DFT results

[PBEsol+DMFT] hexagonal Br3 Rb1 Ti1 [No. 194], (11-20) in-plane biaxial strain of -1.6%: Sommerfeld coefficient γ = 50.55 mJ/(mol K²)
[PBEsol+DMFT] tetragonal Rh1 W5 [No. 123]: Sommerfeld coefficient γ = 18.480 mJ/(mol K²)
[PBEsol+DMFT] Ta2Cr [P4/nmm]: Sommerfeld coefficient γ = 7.986 mJ/(mol K²)
[PBEsol+DMFT] orthorhombic Mo2 Pt1 Rh1 [No. 65]: Sommerfeld coefficient γ = 7.660 mJ/(mol K²)
[PBEsol+DMFT] α-iron disilicide (FeSi2), uniaxially strained by +1% along [001]: Sommerfeld coefficient γ = 2.595 mJ/(mol K²)
[PBEsol+DMFT] Nb2Si [I4/mcm], on the lattice of Zr2Si: Sommerfeld coefficient γ = 5.163 mJ/(mol K²)
[PBEsol+DMFT] rhombohedral C1 Ga1 V2 [No. 166]: Sommerfeld coefficient γ = 6.672 mJ/(mol K²)
[PBEsol+DMFT] tetragonal Ba1 Pd2 Sb2 (100) surface [No. 129], 4.7 Å thick film: Sommerfeld coefficient γ = 6.035 mJ/(mol K²)
[PBEsol+DMFT] tetragonal Al4 Co1 Ni1 Ru2 [No. 99]: Sommerfeld coefficient γ = 10.080 mJ/(mol K²)
[PBEsol+DMFT] trigonal Mo1 S6 Sn1 Ta1 [No. 156], under 1.5 GPa pressure: Sommerfeld coefficient γ = 7.281 mJ/(mol K²)
[PBEsol+DMFT] tetragonal P3 Rh4 Sr1 [No. 123], +3.6% shear deformation between [110] and [001]: Sommerfeld coefficient γ = 6.440 mJ/(mol K²)
[PBEsol+DMFT] Co6NiGe4 [P3m1]: Sommerfeld coefficient γ = 43.55 mJ/(mol K²)